Simulation summary

Compound; Space group; System; Theory; Remark; Result
Rh3Ag2Sb; P-3m1, no. 164; (0001)-plane biaxial strain: +1.2%; r²SCAN+SOC; -; "density of states within about 0.2 eV of the Fermi level 0.828 states/eV per atom; energy relative to the unstrained cell 4.527 meV/atom; mean in-plane stress, positive in tension 3.780 GPa"
Li2In2GeSe6; Cc, no. 9; -; r²SCAN+D4; -; formation energy -0.83 eV/atom
In4GaAlSb6; Cm; -; PET-MAD-S 1.6 (machine-learned potential); -; volume 33.0 Å³/atom
K2Pu3O8(TeO3)2; P-1; -; HSE; -; calculated band gap 2.69 eV
CaLa2SnO6; R3, no. 146; -; HLE16; -; "mean electronic relative permittivity 4.485; long-wavelength refractive index (mean over directions) 2.118; birefringence (extraordinary less ordinary index) -0.118"
SrIr2Si2; P4/nmm, no. 129; -; r²SCAN; -; volume 17.6 Å³/atom
HfGe2; Fddd, no. 70; same cell size and shape as TiGe2; HSE; -; lowest optical phonon at the zone centre (negative if imaginary) 116.6 cm⁻¹
P2Se3; P21/c; -; r²SCAN+rVV10 and r²SCAN; -; "electron Frohlich coupling 0.400; electron polaron binding 11 meV; hole Frohlich coupling 0.495; hole polaron binding 13 meV; mean longitudinal polar phonon 27 meV"
Zr2NbAg; P4/mmm, no. 123; -; MACE-MPA-0 (machine-learned potential); -; "shear modulus (Hill average) 27.16 GPa; Young's modulus (Hill average) 74.95 GPa; elastic constant C11 146.3 GPa; elastic constant C12 101.4 GPa; elastic constant C13 84.19 GPa; elastic constant C33 117.8 GPa"
CsCl-type VFe; -; (111) slab, V-terminated, with Fe beneath; r²SCAN; -; work function 3.63 eV
Pd2IrTe4; C2/m, no. 12; -; r²SCAN; elastically unstable; "elastic constant (C11) 135 GPa; elastic constant (C12) 77.6 GPa; elastic constant (C13) 58.5 GPa; elastic constant (C22) 142 GPa; elastic constant (C23) 75.6 GPa; elastic constant (C33) 142 GPa"
LaMgAg2; Fm-3m, no. 225; -; r²SCAN; -; "electrons per atom (filled shells, La 5d) 2.8; band centre from the Fermi level (filled shells, La 5d) -1.78 eV; electrons per atom (filled shells, La 4f) 0.1; band centre from the Fermi level (filled shells, La 4f) -2.26 eV; electrons per atom (filled shells, Ag 4d) 9.8; band centre from the Fermi level (filled shells, Ag 4d) -4.98 eV"
Mg(0001) (P63/mmc) on TiW(111) (Fd-3m) [bcc (111)], lattice match 3; -; -; r²SCAN+rVV10; -; "work of separation 2.80 J/m²; shortest distance across 2.75 Å; contact potential -0.656 eV"
MnGaAlO4; Cmcm, no. 63; -; GGA-PBEsol; not the ground state; calculated gap between filled and empty levels 0.000 eV
BN(0001) (P63/mmc) on Cu2O(110) (Pn-3m); -; -; r²SCAN+rVV10; -; "work of separation 0.654 J/m²; shortest distance across 2.05 Å; interface dipole -1.23 eV"
Si2N2O; Cmc21; O on N's site next to O on N's site; HSE; the host may rearrange around O_N–O_N(-1); net spin moment (charge -1) 1 μB